Simulation summary

| Crystal | Symmetry | Functional | Remark | Result |
|---|---|---|---|---|
| Ti-Mo-Ir-Al compound Ti3Mo3IrAl | No. 146 | rev-vdW-DF2 | - | cell volume (hexagonal axes) 371.0 Å³; number of formula units Z 3; volume per atom 15.46 Å³ |
| Y-Mg-Ru compound Y3Mg2Ru | No. 65 | optB86b-vdW | - | cell volume 583.0 Å³; number of formula units Z 4 |
| lead zirconium titanium oxide Pb3Zr2TiO9 | No. 8 | PBE | - | cell volume 428.8 Å³; number of formula units Z 2 |
| CrVO3 | R3c | r²SCAN+U+rVV10 | - | cell volume (hexagonal axes) 295.5 Å³; number of atoms in the cell 30; volume per atom 9.850 Å³ |
| MnTa | Pmmn | CHGNet 0.3.0 (machine-learned potential) | not the ground state; doubtful: it relaxed to a cell whose proportions differ from the given one's by over 8% | cell volume 60.27 Å³; number of formula units Z 2; volume per atom 15.07 Å³ |
| Mo3Hf4C3N4 | No. 107 | PET-OMat-S (machine-learned potential) | - | cell volume (Z = 2) 317.6 Å³ |
| lanthanum aluminum silicide La5AlSi2 | No. 140 | r²SCAN | - | cell volume (32 atoms) 943.4 Å³ |
| titanium copper telluride Ti6CuTe2 | No. 189 | HSE06 | - | cell volume (9 atoms) 156.2 Å³ |